Calculated properties

ordered Ti2CSe0.5S0.5 [P-6m2] by r²SCAN → E above hull 3 meV atom⁻¹, E_coh per atom 6.25 eV per atom, density of states at the Fermi energy 0.25 per eV per atom, unrenormalised electronic heat capacity coefficient 2.36 mJ/(mol K²), density 5.24 g cm⁻³
Ga3P2As [Pmn2_1] by r²SCAN → lowest Γ-point phonon frequency excluding acoustic modes (imaginary reported as negative) 74.07 cm⁻¹, mean linear expansion coefficient α at 300 K 5.329 ppm/K, Grüneisen parameter at 300 K 0.738, Cp(300 K) 133.74 J/(mol K), standard entropy at 298.15 K 167.64 J/(mol K)
La3Tl2Sn5 [Cmmm] by r²SCAN → E above hull 14 meV atom⁻¹, E_coh per atom 3.85 eV per atom, density of states at the Fermi energy 0.56 per eV per atom, unrenormalised electronic heat capacity coefficient 13.3 mJ/(mol K²), density 8.08 g cm⁻³, SOC-corrected formation energy -0.638 eV per atom
Ru2Co2Ni [P2/m] by PBEsol+DMFT → γel 70.05 mJ/(mol K²)
MnCu4Al5 [P4/mmm] by PBEsol+DMFT → γel 28.48 mJ/(mol K²)
Cu2In2Te3S [C2] by PBEsol → mean linear expansion coefficient α at 300 K 7.080 ppm/K, Grüneisen parameter at 300 K 0.811, Cp(300 K) 192.00 J/(mol K), standard entropy at 298.15 K 328.80 J/(mol K)
ZrMnFeP2 [F222] by PBEsol+DMFT → γel 8.685 mJ/(mol K²)
D023 HfAl3 [I4/mmm] by r2SCAN, harmonic → upper-to-lower edge frequency ratio of the lowest phonon band gap (r2SCAN, 1 if no gap) 1, E_ZPE (r2SCAN) 43.3 meV atom⁻¹, DFT (r2SCAN) vibrational entropy at T = 298 K 102.0 J/(mol K)